First-principles data

Ga$_{7}$Au$_{4}$Mg$_{3}$ (C2/m) was studied in r²SCAN, where its ΔE$_{hull}$ equals 87 meV per atom, its cohesive energy equals 3.01 eV/atom, its total DOS at the Fermi energy equals 0.29 per eV per atom, its unenhanced Sommerfeld coefficient γ equals 9.4 mJ/(mol K²), its volumetric mass density equals 8.81 g/cc and its formation energy E$_{f}$ calculated with spin–orbit coupling (SOC) equals -0.265 eV/atom.
Ce2Rh3Bi5 (Cmc21) was studied in r²SCAN, where its ΔE$_{hull}$ equals 58 meV per atom, its cohesive energy equals 4.12 eV/atom, its total DOS at the Fermi energy equals 0.45 per eV per atom, its unenhanced Sommerfeld coefficient γ equals 10.7 mJ/(mol K²) and its volumetric mass density equals 11.11 g/cc.
WMg$_{2}$AgO$_{6}$ (P1) was studied in r²SCAN, where its constant-volume heat capacity at 50 K equals 28 J/(mol K), its constant-volume heat capacity at 100 K equals 76 J/(mol K), its constant-volume heat capacity at 200 K equals 152 J/(mol K), its constant-volume heat capacity at 298 K equals 192 J/(mol K), its constant-volume heat capacity at 600 K equals 232 J/(mol K) and its constant-volume heat capacity at 1000 K equals 243 J/(mol K).
Cu$_{2}$LuO$_{4}$ (I4$_{1}$/a) was studied in PBEsol+DMFT, where its electronic heat capacity coefficient equals 21.511 mJ/(mol K²).
TiZrHfN$_{3}$ (P$\bar{3}$m1) was studied in PBEsol+DMFT, where its electronic heat capacity coefficient equals 5.274 mJ/(mol K²).
Within r²SCAN, GaIn$_{4}$RhY (P4/mmm) is found to have a ΔE$_{hull}$ of 45 meV per atom, a cohesive energy of 3.66 eV/atom, a total DOS at the Fermi energy of 0.32 per eV per atom, an unenhanced Sommerfeld coefficient γ of 5.25 mJ/(mol K²) and a volumetric mass density of 7.80 g/cc.
TiSiO$_{4}$ (Cmmm) was studied in PBEsol, where its directionally averaged linear coefficient of thermal expansion (CTE) at 300 K equals 5.639 10⁻⁶/K, its average Grüneisen parameter at 300 K equals 1.401, its molar heat capacity at constant pressure and 300 K equals 101.16 J/(mol K) and its entropy S at T = 298.15 K equals 75.72 J/(mol K).
SnSc$_{3}$B (Pm$\bar{3}$m) was studied in r²SCAN, harmonic, where its first phonon band gap edge ratio from r2SCAN (upper/lower, 1 when there is no gap) equals 1.35, its r2SCAN zero-point vibrational energy equals 45.7 meV per atom and its vibrational contribution to the entropy at 298 K using the r²SCAN functional equals 137.5 J/(mol K).